When Dy₄GaSbS₉ in Aea2, No. 41 is calculated with r²SCAN, the magnitude of e²qQ/h at the Sb site is 335 MHz and the Sb NQR frequency ν_NQR (highest line) is 94.0 MHz.
When ZrHSeBr in R3m, No. 160 is calculated with r2SCAN+rVV10, the magnitude of e²qQ/h at the Br site is 51.1 MHz and the Br NQR frequency ν_NQR (highest line) is 25.5 MHz.